Computed values

When HfSSe (P3m1, trigonal) is calculated with rev-vdW-DF2, the conventional cell volume is 70.70 Å³ and the number of formula units Z is 1.

When K2YO2 (P-3m1, trigonal) is calculated with r2SCAN, the conventional cell volume (5 atoms) is 110.0 Å³ and the volume per atom is 22.00 Å³.

When Ce2N2Te (I4/mmm, tetragonal) is calculated with r2SCAN, the conventional cell volume (10 atoms) is 204.5 Å³.

When Cu2GaAlTe2Se2 (C2, monoclinic) is calculated with PBEsol, the conventional cell volume is 384.4 Å³, the number of formula units Z is 2 and the volume per atom is 24.03 Å³.